DFT results

Within r²SCAN, ZnInON (Pmc21, orthorhombic) (600 K) is found to have an a-axis lattice thermal conductivity of 15 W/m-K, a κL,b of 10 W/m-K and a κ_lat (c axis) of 11 W/m-K. LaTiSbO6 (P312, trigonal) was studied in r²SCAN, where its average La Bader charge equals 2.32 e, its average Ti Bader charge equals 2.36 e, its average Sb Bader charge equals 3.07 e and its average O Bader charge equals -1.29 e. LaRhIr2 (R-3m, rhombohedral) was studied in r²SCAN, where its DOS at EF equals 0.93 per eV per atom. Pd3Pt2Cu6 (R-3m, rhombohedral) was studied in r²SCAN, where its N(EF) including spin-orbit coupling equals 0.42 per eV per atom.